DFT results

With DFT-PBEsol, we obtain for Zr4InSiC2 (space group P-6m2) a unit cell volume (Z = 1) of 134.8 Å³ and a volume per atom of 16.85 Å³. Calculations on La2PtSn (space group Amm2) with DFT (r2SCAN) yield a unit cell volume of 231.4 Å³ and a number of formula units Z of 2.